Q: What does HSE12 give for strontium indium cadmium chloride (SrIn2CdCl6) in R3?
A: The calculated band gap is 4.60 eV.

Task: estimate the hybrid DFT (HSE06) result for ordered AlP0.5Sb0.5 in Pmc21 (+2.4% uniaxial strain along [001], other dimensions held).
Answer: calculated band gap 1.48 eV

Q: What does DFT (r2SCAN) give for intermetallic VRhPdCu in P4mm?
A: The calculated band gap is 0.00 eV.

Q: What does hybrid DFT (HSE06) give for cubic Na3Sb?
A: The calculated band gap is 1.03 eV.
Experiment gives Na3Sb (hexagonal, P63/mmc) a band gap of 1.1 eV (n-type photocathode).

Q: What does hybrid DFT (HSE06) give for intermetallic FeZn in Pmma?
A: The calculated band gap is 0.00 eV.

Task: estimate the r²SCAN+SOC result for potassium bromide (KBr3) in P-1.
Answer: calculated band gap 1.83 eV

Task: estimate the DFT-PBEsol result for O8 Te3 Zr1 in Ia-3.
Answer: calculated band gap 3.73 eV

Q: What does r²SCAN+U+rVV10 give for thallium manganese bromide (Tl2MnBr5) in P4/mmm?
A: The calculated band gap is 0.00 eV.

Q: What does DFT-PBEsol give for Sn2Cd3S2Te3 in C2/m (on the lattice of Sn2Ge3S2Te3)?
A: The calculated band gap is 0.00 eV.

Q: What does hybrid DFT (HSE06) give for silver hollandite (AgMn4O8)?
A: The calculated band gap is 0.00 eV.

Task: estimate the r²SCAN+U result for Sr3GdCoO6 in R-3c.
Answer: calculated band gap 2.83 eV

Q: What does r²SCAN+rVV10 give for Ga2 Ge1 Sb1 in Pm?
A: The calculated band gap is 0.00 eV.